When triclinic La4Cu6MgS10 (space group P-1, triclinic) is calculated with r²SCAN, the band centre from the valence band top (filled shells, S 3p) is -3.43 eV.

When tetragonal TiCu2Co2 (space group I4/mmm, tetragonal) is calculated with MACE-MPA-0 (machine-learned potential) (remark: without LO-TO splitting), the highest zone-center phonon is 245 cm-1.

We ran HSE06 on orthorhombic PbSeS (space group Pmn2_1, orthorhombic) and found that its formation energy is -0.3 eV/atom.

When orthorhombic BaYCuTeSe2 (space group Cmcm, orthorhombic) is calculated with HSE06 with spin–orbit coupling, the undoped Seebeck coefficient (a, 900 K) is -52 μV/K, the undoped Seebeck coefficient (b, 600 K) is -595 μV/K, the undoped Seebeck coefficient (b, 900 K) is -536 μV/K, the undoped Seebeck coefficient (c, 600 K) is 296 μV/K and the undoped Seebeck coefficient (c, 900 K) is 202 μV/K.

We ran LDA on orthorhombic Ti3LiAl2 (space group Cmmm, orthorhombic) (at the lattice parameters of Ti3ZnAl2) and found that its density of states within about 0.2 eV of the Fermi level is 1.057 states/eV per atom.

When orthorhombic NiTeO4 (space group Imma, orthorhombic) is calculated with r2SCAN+U, the vibrational free energy (50 K) is 72 meV/atom, the vibrational free energy (100 K) is 71 meV/atom, the vibrational free energy (200 K) is 63 meV/atom, the vibrational free energy (298 K) is 49 meV/atom, the vibrational free energy (600 K) is -29 meV/atom and the vibrational free energy (1000 K) is -188 meV/atom.

We ran r²SCAN on the (103) face of tetragonal BaRh2P2 (space group I4/mmm, tetragonal) (Rh termination above P) and found that its surface energy is 0.8 J/m2.

When cubic IrBi3 (space group Im-3, cubic) is calculated with r2SCAN+rVV10, the sunlight absorbed by an opaque piece is 42 %, the daylight through a 10 nm film is 14 % and the mean interband ε2 from 800 to 2500 nm is 23.

We ran r²SCAN on Y8C3S (space group R-3m) and found that its Curie Weiss temperature is 65 K.

When cubic SrCaMgAl (space group F-43m, cubic) is calculated with r²SCAN, the electrons per atom (filled shells, Al 3p) is 3.5 and the band centre from the Fermi level (filled shells, Al 3p) is -1.08 eV.

When rhombohedral BaMg4Ag2Au (space group R-3m, rhombohedral) is calculated with r²SCAN, the magnetisation is 0.025 T and the spin polarisation at Fermi level is 11 %.

When 2-MnP4 is calculated with r²SCAN, the bulk modulus is 145 GPa.

When monoclinic Nb2S5 (space group P2_1/m, monoclinic) is calculated with r2SCAN+D3(BJ), the highest zone-centre vibration of the computed cell is 541.2 cm⁻¹.

When rhombohedral CaSiF6 (space group R-3, rhombohedral) is calculated with r²SCAN, the lowest optical phonon at the zone centre (negative if imaginary) is 92.74 cm⁻¹, the mean electronic relative permittivity is 1.887, the long-wavelength refractive index (mean over directions) is 1.373 and the birefringence (extraordinary less ordinary index) is 0.004.

We ran r2SCAN+U on rhombohedral Li2ZnCoF6 (space group R3, rhombohedral) and found that its quadrupole coupling size (Co) is 93.5 MHz and its highest NQR line (Co) is 20.0 MHz.

We ran r2SCAN with HSE06 band edges on Pb replacing Tl in orthorhombic TlAlSiO4 (space group Pnma, orthorhombic) (remark: further charges may be stable) and found that its zero phonon line (hole capture at charge 0) is 3.66 eV, its relaxation energy (hole capture at charge 0) is 1.28 eV, its mean phonon energy (hole capture at charge 0) is 37 meV, its classical barrier to nonradiative capture (hole capture at charge 0) is 1.10 eV, its emission peak if radiative (hole capture at charge 0) is 2.38 eV and its emission width at 300 K (hole capture at charge 0) is 0.65 eV.